First-principles data

- Mg6IrRh2Cu3 [C2/m], at 12 GPa: r2SCAN longest Mg–X distance (X = first-shell neighbor) 3.073 Å, volume change -8.761 %